Within PBE, Ag3MnO4 [P-43n] is found to have a formation enthalpy of -0.65 eV/atom.
Within r2SCAN, Na2Zn(N3)4 [C2/m] is found to have a formation enthalpy of 0.14 eV/atom.
Mg3Ni2H12 [P-4m2] was studied in r2SCAN, where its formation enthalpy equals -0.11 eV/atom.
Within r2SCAN+rVV10, InSeI [P3m1] is found to have a formation enthalpy of -0.65 eV/atom.
PdAg [P4/nmm] was studied in PBEsol, where its formation enthalpy equals -0.04 eV/atom.
Within HSE06, Ni6Fe3Si3O16 [C2] is found to have a formation enthalpy of -1.99 eV/atom.
Within r2SCAN, CaEuBeO3 [C2/m] is found to have a formation enthalpy of -2.96 eV/atom.
Y2UN3 [Immm] was studied in r2SCAN, where its formation enthalpy equals -1.82 eV/atom.